MS1 predicts that In2PAs (R3m) has a unit cell volume (hexagonal axes) of 657.5 Å³, a number of formula units Z of 6 and a volume per atom of 27.39 Å³.
r2SCAN+rVV10 predicts that Al5AuS8 (F-43m) has a cell volume V (Z = 4) of 1021 Å³.
PBEsol gives SrAl2Se4 (P4/nbm) a unit cell volume (14 atoms) of 362.2 Å³ and a volume per atom of 25.87 Å³.
CHGNet 0.3.0 (machine-learned potential) predicts that ω-Zr has a unit cell volume of 69.50 Å³ and a number of atoms in the cell of 3.
r2SCAN+U gives MnNiOF2 (P-1) a volume of the conventional unit cell of 117.0 Å³ and a number of atoms in the cell of 10.
PBEsol gives Ti3Pt3Ge2Si (I-4m2) a volume of the unit cell of 310.1 Å³ and a number of formula units Z of 2.
r2SCAN predicts that Zr2MgN3 (Immm) has a volume of the unit cell (12 atoms) of 139.0 Å³.
r2SCAN gives CuAg12In3 (P4/mmm) a cell volume (Z = 1) of 283.8 Å³ and a volume per atom of 17.74 Å³.
r2SCAN gives AlGa6Mg3 (Immm) a unit cell volume (20 atoms) of 369.8 Å³.
PBE gives inverse spinel Co2NiO4 (Imma) a unit cell volume (28 atoms) of 267.1 Å³.
PBEsol gives Mn2CoNiP2 (Pmn21) a cell volume (Z = 2) of 130.4 Å³ and a volume per atom of 10.87 Å³.
PBE gives KCs3Br4 (Pm-3m) a cell volume of 383.0 Å³ and a number of formula units Z of 1.
GAM predicts that B6P3AsSb2 (P3m1) has a unit-cell volume of 167.3 Å³ and a number of atoms in the cell of 12.
HSEsol predicts that InTlP2Se6 (P-1) has a unit cell volume of 536.2 Å³ and a number of atoms in the cell of 20.
PBEsol predicts that NbO2 (I41/amd) has a volume of the conventional unit cell of 139.7 Å³ and a number of atoms in the cell of 12.
WC gives ZnCN2 (R-3m) a cell volume (hexagonal axes) of 125.2 Å³ and a number of formula units Z of 3.
PBEsol predicts that Ru4V3Zr (P4/mmm) has a unit-cell volume of 113.1 Å³, a number of formula units Z of 1 and a volume per atom of 14.13 Å³.
PET-OMat-S (machine-learned potential) predicts that ZnPdTi4 (P4/mmm) has a volume of the conventional unit cell of 97.61 Å³ and a number of atoms in the cell of 6.
r2SCAN predicts that Pt2CuSi4 (Cc) has a volume of the unit cell of 445.2 Å³ and a number of formula units Z of 4.
PBEsol gives ZnNa2SiO4 (C2221) a unit cell volume of 409.1 Å³, a number of atoms in the cell of 32 and a volume per atom of 12.78 Å³.
r2SCAN+rVV10 gives C11H11CuN3O8 (P-1) a cell volume of 646.7 Å³ and a number of atoms in the cell of 68.
r2SCAN gives In3Au2Ba3 (Cmcm) a cell volume V of 1040 Å³, a number of formula units Z of 4 and a volume per atom of 32.50 Å³.
r2SCAN predicts that AuCaSi (Imm2) has a unit cell volume of 240.4 Å³ and a number of atoms in the cell of 12.
r2SCAN gives Pt4Ir2OsNi2Co (P4mm) a cell volume of 137.0 Å³ and a number of atoms in the cell of 10.
r2SCAN gives Cs2Se2O5 (C2/c) a unit-cell volume (36 atoms) of 831.6 Å³ and a volume per atom of 23.10 Å³.
r2SCAN predicts that Ga2Cu2O5 (P-1) has a cell volume (Z = 2) of 185.9 Å³.
MACE-MPA-0 (machine-learned potential) gives Pt5CoW2 (Amm2) a unit-cell volume of 238.4 Å³, a number of atoms in the cell of 16 and a volume per atom of 14.90 Å³.
r2SCAN gives La2YPt4Ga3 (P-4m2) a unit cell volume of 209.2 Å³, a number of formula units Z of 1 and a volume per atom of 20.92 Å³.
PBEsol predicts that Ti4RuAg (P4/mmm) has a cell volume of 94.68 Å³ and a number of formula units Z of 1.
r2SCAN+D3(BJ) gives Sb2Te3 (Pnma) a unit cell volume of 672.2 Å³ and a number of formula units Z of 4.
PBEsol predicts that Zn2LiAu3 (P4/mmm) has a volume of the conventional unit cell of 89.45 Å³ and a number of atoms in the cell of 6.
r2SCAN+rVV10 gives Ba2SiTe2S2 (P21/m) a unit-cell volume of 439.0 Å³ and a number of atoms in the cell of 14.